Computed values

We ran r2SCAN+SOC on CuPt-ordered Ga2AsP and found that its intrinsic S_aa(900 K) is -256 μV/K and its Seebeck tensor component S_cc at 900 K without doping is -386 μV/K. When mixed-valence perovskite CsAuCl3 is calculated with r2SCAN+SOC (remark: The undoped crystal's own electrons and holes change the coefficient by 10 μV/K or more up to 10¹⁸ per cm³ at 600 K and up to 10¹⁹ at 900 K, and the second set's often at heavier doping and lower temperature too. Those values, of which some even have their sign reversed, hang on the gap, and on giving electrons and holes the same relaxation time. r2SCAN usually makes a gap too narrow. HSE06 gives these bands a gap of 0.94 eV), the intrinsic S_aa(300 K) is -117 μV/K, the intrinsic S_aa(600 K) is -76 μV/K, the intrinsic S_aa(900 K) is -58 μV/K, the Seebeck tensor component S_cc at room temperature without doping is 1053 μV/K, the Seebeck tensor component S_cc at 600 K without doping is 627 μV/K and the Seebeck tensor component S_cc at 900 K without doping is 473 μV/K. We ran r2SCAN+SOC on NaSi (C2/c) and found that its intrinsic thermopower at 900 K is -275 μV/K. When Ba3ZnON2 (P4/mmm) is calculated with HSE06+SOC, the intrinsic thermopower at 600 K is -316 μV/K and the intrinsic thermopower at 900 K is -225 μV/K. When SrCa3Sn2 (Pmc2_1, no. 26) is calculated with HSE06+SOC, the intrinsic thermopower at room temperature is -192 μV/K, the intrinsic thermopower at 600 K is -120 μV/K and the intrinsic thermopower at 900 K is -120 μV/K. We ran r2SCAN+SOC on Ag2HgSiS4 (Pmn2_1, no. 31) (remark: The undoped crystal's own electrons and holes change the coefficient by 10 μV/K or more up to 10¹⁸ per cm³ at 900 K, and the second set's often at heavier doping and lower temperature too. Those values hang on the gap, and on giving electrons and holes the same relaxation time. r2SCAN usually makes a gap too narrow. HSE06 gives these bands a gap of 1.65 eV) and found that its intrinsic thermopower at 600 K is -534 μV/K and its intrinsic thermopower at 900 K is -380 μV/K. We ran HSE06+SOC on Pb6S5 (C2/m, no. 12) and found that its intrinsic thermopower at room temperature is -13 μV/K, its intrinsic thermopower at 600 K is -15 μV/K and its intrinsic thermopower at 900 K is -9 μV/K. When La2ZrS5 (Pnma) is calculated with HSE06+SOC, the intrinsic S_aa(900 K) is -304 μV/K, the intrinsic Seebeck coefficient along the b axis at 900 K is -74 μV/K and the Seebeck tensor component S_cc at 900 K without doping is 65 μV/K. We ran r2SCAN+SOC on LaAs2 (P21/c) (remark: The undoped crystal's own electrons and holes change the coefficient by 10 μV/K or more up to 10¹⁸ per cm³ at 300 K, up to 10¹⁹ at 600 K and up to 10²⁰ at 900 K, and the second set's often at heavier doping and lower temperature too. Those values, of which some even have their sign reversed, hang on the gap, and on giving electrons and holes the same relaxation time. r2SCAN usually makes a gap too narrow. HSE06 gives these bands a gap of 0.37 eV) and found that its thermopower S (undoped, best-conducting direction, 300 K) is -74 μV/K, its thermopower S (undoped, best-conducting direction, 600 K) is -36 μV/K, its thermopower S (undoped, best-conducting direction, 900 K) is -27 μV/K, its intrinsic thermopower along the second most conductive direction at room temperature is 170 μV/K, its intrinsic thermopower along the second most conductive direction at 600 K is 29 μV/K and its intrinsic thermopower along the second most conductive direction at 900 K is -30 μV/K. We ran r2SCAN+SOC on BaAg2SnSe2S2 (C2, no. 5) (remark: The undoped crystal's own electrons and holes change the coefficient by 10 μV/K or more up to 10¹⁸ per cm³ at 900 K, and the second set's often at heavier doping and lower temperature too. Those values hang on the gap, and on giving electrons and holes the same relaxation time. r2SCAN usually makes a gap too narrow. HSE06 gives these bands a gap of 1.10 eV) and found that its intrinsic thermopower at room temperature is -182 μV/K, its intrinsic thermopower at 600 K is -89 μV/K and its intrinsic thermopower at 900 K is -32 μV/K. When hexagonal antiperovskite Ba3SbN (P63/mmc) is calculated with HSE06+SOC, the intrinsic S_aa(900 K) is -70 μV/K and the Seebeck tensor component S_cc at 900 K without doping is 388 μV/K. When NaBeAs (P6_3/mmc, no. 194) is calculated with HSE06+SOC, the intrinsic S_aa(900 K) is 215 μV/K. When Cu3PSe2S2 (Pmn2_1, no. 31) is calculated with HSE06+SOC, the intrinsic thermopower at 900 K is -53 μV/K. When MgHg2Se3 (Imm2, no. 44) is calculated with r2SCAN+SOC (remark: The undoped crystal's own electrons and holes change the coefficient by 10 μV/K or more up to 10¹⁸ per cm³ at 600 K and up to 10¹⁹ at 900 K, and the second set's often at heavier doping and lower temperature too. Those values, of which some even have their sign reversed, hang on the gap, and on giving electrons and holes the same relaxation time. r2SCAN usually makes a gap too narrow. HSE06 gives these bands a gap of 0.88 eV), the intrinsic thermopower at room temperature is -611 μV/K, the intrinsic thermopower at 600 K is -306 μV/K and the intrinsic thermopower at 900 K is -201 μV/K. When GaAlO2 (R-3m, no. 166) is calculated with r2SCAN+SOC (remark: The undoped crystal's own electrons and holes change the coefficient by 10 μV/K or more up to 10¹⁹ per cm³ at 300 K, up to 10²⁰ at 600 K and up to 10²⁰ at 900 K, and the second set's often at heavier doping and lower temperature too. Those values hang on the overlap, and on giving electrons and holes the same relaxation time. r2SCAN can close a real gap. HSE06 gives these bands a gap of 0.08 eV), the intrinsic S_aa(300 K) is 80 μV/K, the intrinsic S_aa(600 K) is 64 μV/K, the intrinsic S_aa(900 K) is 41 μV/K, the Seebeck tensor component S_cc at room temperature without doping is -156 μV/K, the Seebeck tensor component S_cc at 600 K without doping is -209 μV/K and the Seebeck tensor component S_cc at 900 K without doping is -228 μV/K. When Sr2SnS3 (Immm) is calculated with r2SCAN+SOC, the intrinsic S_aa(900 K) is -446 μV/K, the intrinsic Seebeck coefficient along the b axis at 900 K is -283 μV/K and the Seebeck tensor component S_cc at 900 K without doping is 314 μV/K. We ran r2SCAN+SOC on AsTeS2 (P1) (remark: The undoped crystal's own electrons and holes change the coefficient by 10 μV/K or more up to 10¹⁸ per cm³ at 900 K, and the second set's often at heavier doping and lower temperature too. Those values hang on the gap, and on giving electrons and holes the same relaxation time. r2SCAN usually makes a gap too narrow. HSE06 gives these bands a gap of 1.45 eV) and found that its thermopower S (undoped, best-conducting direction, 600 K) is -326 μV/K, its thermopower S (undoped, best-conducting direction, 900 K) is -274 μV/K, its intrinsic thermopower along the second most conductive direction at 600 K is -249 μV/K and its intrinsic thermopower along the second most conductive direction at 900 K is -217 μV/K. When BaMgSi (Pnma, no. 62) is calculated with HSE06+SOC, the intrinsic S_aa(300 K) is 244 μV/K, the intrinsic S_aa(600 K) is 144 μV/K, the intrinsic S_aa(900 K) is 98 μV/K, the intrinsic Seebeck coefficient along the b axis at 600 K is -78 μV/K and the intrinsic Seebeck coefficient along the b axis at 900 K is -76 μV/K. We ran HSE06+SOC on Sr2CaAl2As4 (C2/m) and found that its thermopower S (undoped, best-conducting direction, 600 K) is -630 μV/K, its thermopower S (undoped, best-conducting direction, 900 K) is -451 μV/K, its intrinsic thermopower along the second most conductive direction at 600 K is 406 μV/K, its intrinsic thermopower along the second most conductive direction at 900 K is 330 μV/K, its Seebeck coefficient S of the undoped material at 600 K along the principal axis of lowest conductivity is 218 μV/K and its Seebeck coefficient S of the undoped material at 900 K along the principal axis of lowest conductivity is 177 μV/K. We ran HSE06+SOC on Sr2AuSb (Fm-3m, no. 225) and found that its intrinsic thermopower at 600 K is 78 μV/K and its intrinsic thermopower at 900 K is 63 μV/K.